First-principles data

[r2SCAN+rVV10] FeCo (110) deposited on BAs (110): d_min (film–substrate) = 2.20 Å, interface dipole potential step ΔV = 0.22 eV
[r2SCAN+rVV10] P4/mmm BaNb4O6(001) on F-43m ZnSe(110): d_min (film–substrate) = 2.76 Å, interface dipole potential step ΔV = -1.63 eV
[r2SCAN+rVV10] TaSb2 (001) deposited on As2S3 (010): d_min (film–substrate) = 2.32 Å, interface dipole potential step ΔV = -1.11 eV
[r2SCAN+rVV10] monoclinic MoTe2 (001) deposited on Zn2SnO4 (101) [spinel (111)]: d_min (film–substrate) = 2.52 Å, interface dipole potential step ΔV = -0.27 eV